Computed values

Crystal & Method & Remark & Seebeck coefficient at 300 K [μV/K] \\
\hline
amorphous Zr–Cu (70 at.% Zr and 30 at.% Cu) & r2SCAN meta-GGA & a learned potential made the glass; not converged & 1.8 \\
amorphous Zr67N33 & r2SCAN meta-GGA & a learned potential made the glass; some cells are partly ordered; not converged & 0.6 \\
a-CuNiZrB (atomic ratio Cu:Ni:Zr:B = 43:16:11:30) & r2SCAN meta-GGA & a learned potential made the glass; not converged & 0.5 \\